DFT results

r2SCAN run on Ag2PdF4 (P21/c) finished: G = 10.4 GPa, Young's modulus = 29.5 GPa, ν = 0.41, calculated density = 6.60 g/cc, bulk modulus = 54.4 GPa, universal anisotropy index (5G_V/GR + KV/KR − 6) = 2.4
r2SCAN run on WAl5 (P6322), Y-on-W substitution, site fraction 1/8 (remark: doubtful) finished: substitution energy E_sub = 1.55 eV
r2SCAN run on Pd12Cu6Au (R-3) finished: heat of formation = -0.07 eV per atom
r2SCAN run on Ti2VIn (P4/mmm) finished: largest local spin moment inside an integration sphere = 1.53 μ_B